DFT results

| Formula | System | Method | Remark | Result |
|---|---|---|---|---|
| melt-quenched amorphous Si36.36N18.18O45.45 (at.%) | Sn(Si), ⟨…⟩ over sites | hybrid DFT (HSE06) | this method failed its lab check in oxides; a learned potential made the glass; HSE06 spreads holes too much in silica | effective U for charge state -1 -0.29 eV |
| melt-quenched amorphous Si40N40O20 (at.%) | Nb(Si), ⟨…⟩ over sites | hybrid DFT (HSE06) | this method failed its lab check in oxides; a learned potential made the glass | effective U for charge state 0 1.03 eV |
| amorphous Y2O3 | Ta on Y's site, mean over sites | hybrid DFT (HSE06) | this method failed its lab check; a learned potential made the glass | effective U for charge state 0 0.63 eV |
| melt-quenched amorphous Zr33.33O66.67 (at.%) | S(O), ⟨…⟩ over sites | hybrid DFT (HSE06) | this method failed its lab check; a learned potential made the glass | effective U for charge state +1 -1.29 eV; effective U for charge state 0 2.67 eV |